LaLuO3(001) (Pnma) grown on RuAl(110) (Pm-3m)
functional: r²SCAN+rVV10
remark: this method missed its lab check
static permittivity of the film's bulk crystal along the normal: 27.9
electronic permittivity of the film's bulk crystal along the normal: 4.51